We ran DFT-r2SCAN on VFeNi2 (space group P4/mmm, #123) and found that its net spin moment is 0.2 μB/atom.
We ran r2SCAN+U on CrTaO4 (space group P21/c, #14) and found that its net spin moment is 0.0 μB/atom.
When Sr3Al2TiO9 (space group P-3m1, #164) is calculated with DFT-r2SCAN, the net spin moment is 0.1 μB/atom.
We ran DFT-r2SCAN on Hf6MnAl2 (space group P-62m, #189) and found that its net spin moment is 0.0 μB/atom.